First-principles data

## monoclinic K2AgFeI6 (space group P21/c, No. 14), transition: Néel
r2SCAN+rVV10 fit to orders results
θ_CW (fit to energies of magnetic configurations): -276 K
spin-wave bandwidth from exchange constants fitted to magnetic orderings: 22 meV
magnon speed from a fit to the energies of magnetic configurations: 18.3 km s⁻¹

## monoclinic W2HfMoS4Se4 (space group Pm, No. 6), isolated sheet, 2 monolayers
PBE+D3(BJ) results
cleavage energy: 0.58 J m⁻²